Calculated properties

rhombohedral Ag3 S3 Y1 [#148] was studied in r2SCAN with spin–orbit coupling, where its thermoelectric power of the undoped crystal parallel to the a axis at 900 K equals 138 μV K⁻¹ and its intrinsic Seebeck coefficient along the c axis at 900 K equals -639 μV K⁻¹.

Within DFT (r2SCAN), tetragonal Ga2 Sc1 Si1 [#123] is found to have a ΔEf of -0.4 eV atom⁻¹.